Formula; Space group; Theory; Spin polarisation of the current [%]
Cl2 Fe1 Mn1 Y2; P3m1; r²SCAN+rVV10; 37
F1 P1 Rh1 Sr1; P4/nmm; DFT-r2SCAN; 23
Br5 Pa1 Zr1; P21/m; r²SCAN+rVV10; -24
C2H12FeN10O6; P-1; r²SCAN+rVV10; -100
Br7 Cl1 V3; P3m1; r²SCAN+U+rVV10; 100